First-principles data

Q: What does AMSET without the carriers' screening of phonons (r2SCAN's bands fitted to HSE06's, with spin-orbit coupling) give for CsNa3Ga4Sb16 (space group Pm) (temperature: 600, bands: hse06, carriers: electrons, doping: 19)?
A: The Fröhlich scattering rate for electrons in the pristine material at 600 K is 77.8 per ps and the AMSET thermopower at n = 10¹⁹ cm⁻³ and T = 600 K is -413 μV/K.